Simulation summary

K3SrTlSn3 (space group P-1) | DFT-r2SCAN | total magnetization 0.00 μB per formula unit
cubic Au1 F1 (space group #225) | DFT-r2SCAN | total magnetization 0.00 μB per formula unit
tetragonal Fe1 Ge1 Nb4 (space group #124) | DFT-r2SCAN | total magnetization 0.00 μB per formula unit
NaFeNbO4 (space group P4322) | PBE+U | total magnetization 0.00 μB per formula unit
tetragonal Al1 Cr1 Ni6 (space group #123) | DFT-PBE | total magnetization 1.34 μB per formula unit
NaUOsO6 (space group P21) | r2SCAN+U | total magnetization 0.00 μB per formula unit
tetragonal Cu1 Ni2 O3 (space group #139) | LDA+U (remark: other calculations of this phase find no net moment) | total magnetization 3.82 μB per formula unit
tolbachite (CuCl2) | vdW-DF2 (remark: in its own antiferromagnetic order) | total magnetization 0.00 μB per formula unit